Computed values

Formula & Space group & experiment & Theory & Result \\
\hline
Mn$_{7}$Fe$_{2}$Co$_{3}$Ni$_{6}$ & P4/mmm & - & r2SCAN & G-modulus 96 GPa; elastic modulus 240 GPa \\
Ca4AsNSe & I4mm & - & r2SCAN & G-modulus 40.3 GPa; elastic modulus 98.1 GPa; ν 0.22; crystal density 3.35 g/cm^3; bulk modulus 58.1 GPa; universal anisotropy index (5G_V/G$_{R}$ + K$_{V}$/K$_{R}$ − 6) 0.12 \\
In3Te4I & C2 & - & r2SCAN+rVV10 & G-modulus 11 GPa; elastic modulus 28 GPa \\
rock-salt ZnSe & - & ZnSe (F-43m): shear modulus 29.1 GPa, Young's modulus 70.3 GPa (polycrystal, CVD material) & r2SCAN & G-modulus 41 GPa; elastic modulus 106 GPa \\
YHfN$_{2}$ & Pmmn & - & r2SCAN & G-modulus 162 GPa; elastic modulus 390 GPa \\
Fe2VSe4 & C2/m & - & r2SCAN & G-modulus 19.2 GPa; elastic modulus 47.8 GPa; ν 0.24; crystal density 5.53 g/cm^3; bulk modulus 20.3 GPa; universal anisotropy index (5G_V/G$_{R}$ + K$_{V}$/K$_{R}$ − 6) 4.9 \\
MnV$_{2}$Te$_{6}$ & C2/m & - & r2SCAN+rVV10 & G-modulus 17.5 GPa; elastic modulus 45.0 GPa; ν 0.29; crystal density 6.51 g/cm^3; bulk modulus 33.2 GPa; universal anisotropy index (5G_V/G$_{R}$ + K$_{V}$/K$_{R}$ − 6) 1.7 \\
Ta$_{5}$Nb$_{5}$Mo$_{2}$ & P4/mmm & - & r2SCAN & G-modulus 39 GPa; elastic modulus 111 GPa \\
chalcopyrite ZnSiAs$_{2}$ & - & - & r2SCAN+rVV10 & G-modulus 49 GPa; elastic modulus 121 GPa \\
Zr$_{3}$ZnAl$_{3}$Ge$_{2}$ & P$\bar{6}$2m & - & r2SCAN & G-modulus 62.6 GPa; elastic modulus 161 GPa; ν 0.28; crystal density 6.02 g/cm^3; bulk modulus 123 GPa; universal anisotropy index (5G_V/G$_{R}$ + K$_{V}$/K$_{R}$ − 6) 0.40 \\
Ba$_{4}$Sr$_{3}$Zn & P4/mmm & - & r2SCAN & G-modulus 7.0 GPa; elastic modulus 17.7 GPa; ν 0.26; crystal density 3.35 g/cm^3; bulk modulus 12.2 GPa; universal anisotropy index (5G_V/G$_{R}$ + K$_{V}$/K$_{R}$ − 6) 3.0 \\
BaLaF$_{5}$ & C2/c & - & r2SCAN & G-modulus 17.1 GPa; elastic modulus 47.2 GPa; ν 0.38; crystal density 5.33 g/cm^3; bulk modulus 63.7 GPa; universal anisotropy index (5G_V/G$_{R}$ + K$_{V}$/K$_{R}$ − 6) 11 \\
Sc$_{2}$GaAl$_{2}$ & Amm2 & - & r2SCAN & G-modulus 63.7 GPa; elastic modulus 154 GPa; ν 0.21; crystal density 3.86 g/cm^3; bulk modulus 86.8 GPa; universal anisotropy index (5G_V/G$_{R}$ + K$_{V}$/K$_{R}$ − 6) 0.40 \\
LaAu$_{2}$Al$_{2}$ & P4/nmm & - & r2SCAN & G-modulus 42 GPa; elastic modulus 111 GPa \\
Y$_{2}$MgIr$_{3}$Si$_{4}$ & P$\bar{4}$m2 & - & r2SCAN & G-modulus 54.6 GPa; elastic modulus 147 GPa; ν 0.34; crystal density 8.60 g/cm^3; bulk modulus 154 GPa; universal anisotropy index (5G_V/G$_{R}$ + K$_{V}$/K$_{R}$ − 6) 0.27 \\
Hf4CN3 & R-3m & - & r2SCAN & G-modulus 180 GPa; elastic modulus 443 GPa; ν 0.23; crystal density 13.5 g/cm^3; bulk modulus 271 GPa; universal anisotropy index (5G_V/G$_{R}$ + K$_{V}$/K$_{R}$ − 6) 0.15 \\